BaZn2Al (R-3m); HSE; cell volume V (hexagonal axes): 309.7 Å³; number of formula units Z: 3; volume per atom: 25.81 Å³
Sr32RhSn15 (No. 229); r²SCAN; unit cell volume (Z = 2): 4040 Å³